crystal  symmetry  functional  remark  result
CuHf2Bi3  P-4m2  PET-OMat-S (machine-learned potential)  -  volume of the conventional unit cell (Z = 1) 143.2 Å³; volume per atom 23.86 Å³
cubic Y12Ni6Pb  Im-3, No. 204  r²SCAN  -  cell volume V (38 atoms) 927.6 Å³; volume per atom 24.41 Å³
MnP-type palladium monosilicide  -  HISS  -  unit cell volume (8 atoms) 115.7 Å³; volume per atom 14.47 Å³
orthorhombic Mg3I2Cl4  Cmce, No. 64  r²SCAN+rVV10  -  unit cell volume (Z = 4) 977.4 Å³
cubic BaSr3O4  Pm-3m, No. 221  optB88-vdW  -  unit cell volume 148.1 Å³; number of atoms in the cell 8
tetragonal MgCu2VTe4  I-42m, No. 121  GGA-PBEsol  -  conventional cell volume 437.2 Å³; number of formula units Z 2
hexagonal InGaO3  P63/mmc  GGA-PBE  -  unit cell volume (Z = 2) 120.1 Å³
tetragonal NaMg2As2H  P4mm, No. 99  GGA-PBE  -  cell volume V (6 atoms) 143.8 Å³; volume per atom 23.97 Å³
trigonal Co2Fe7  P-31m, No. 162  TM  doubtful: the cells may be in different spin or electronic states, so their differences needn't come from the stated change  volume of the conventional unit cell (9 atoms) 89.50 Å³
orthorhombic In3GaAs3Sb  Pmm2, No. 25  GGA-PBEsol  -  volume of the unit cell 225.5 Å³; number of formula units Z 1; volume per atom 28.18 Å³
MgZr2O5  Cmcm  mBEEF  -  cell volume (Z = 4) 429.7 Å³
monoclinic chromium(III) chloride  -  B3LYP  it relaxed far from the starting structure  cell volume 628.8 Å³; number of atoms in the cell 16
tetragonal Sr2Mn3As2O2  I4/mmm, No. 139  r²SCAN  doubtful  volume of the conventional unit cell (18 atoms) 324.4 Å³
monoclinic Ba2VO4  P21/c, No. 14  r²SCANh  -  unit-cell volume (Z = 4) 482.2 Å³; volume per atom 17.22 Å³
AgNO2  Imm2  r²SCAN  -  unit cell volume 106.3 Å³; number of formula units Z 2
rhombohedral TiCuAl2  R-3m, No. 166  PET-OMAD-S (machine-learned potential)  -  conventional cell volume (hexagonal axes, Z = 6) 356.8 Å³
cubic zinc sulfide  -  PET-OMAD-S (machine-learned potential)  -  conventional cell volume (8 atoms) 153.7 Å³
trigonal Y3PtZn2  P-3m1, No. 164  r²SCAN+D3(BJ)-ATM  -  unit cell volume (Z = 1) 130.1 Å³
orthorhombic scandium chromite  Pnma, No. 62  r²SCAN+rVV10  -  volume of the unit cell 197.0 Å³; number of formula units Z 4
monoclinic Cs2ZnHfS4  C2/c, No. 15  r²SCAN+rVV10  -  cell volume V (Z = 8) 1924 Å³
cubic diruthenium phosphide  Fm-3m, No. 225  GGA-PBE  -  unit cell volume (Z = 4) 170.9 Å³
Hf2ON2  P1  r²SCAN  -  cell volume (40 atoms) 507.2 Å³; volume per atom 12.68 Å³
tetragonal TaNbS  P4/nmm, No. 129  vdW-DF3-opt2  -  cell volume V (Z = 2) 100.3 Å³
tetragonal FeOs2Al2  I4/mmm, No. 139  r²SCAN  -  unit cell volume (10 atoms) 135.9 Å³; volume per atom 13.59 Å³
trigonal germanium ditelluride  P3221, No. 154  DFT-LDA  -  unit-cell volume (9 atoms) 268.8 Å³
orthorhombic BiRh3S6  Pca21, No. 29  r²SCAN+rVV10  -  unit cell volume 1460 Å³; number of atoms in the cell 80; volume per atom 18.25 Å³
tetragonal K4AsI  I41/amd, No. 141  r²SCAN  -  unit cell volume (24 atoms) 1065 Å³
Co4SbAs3S4  R3  GGA-PBEsol  -  unit cell volume (hexagonal axes, 36 atoms) 517.9 Å³
Ti3N  Cmmm  r²SCAN  -  conventional cell volume 109.5 Å³; number of atoms in the cell 8
Ge9C  Cm  GFN1-xTB (tight binding)  -  volume of the conventional unit cell (20 atoms) 434.0 Å³
RhNiCu3Al5  P4mm  GGA-PBEsol  -  volume of the conventional unit cell 127.1 Å³; number of atoms in the cell 10
orthorhombic RbNi5Sb3  Cmcm, No. 63  r²SCAN  -  cell volume 657.0 Å³; number of atoms in the cell 36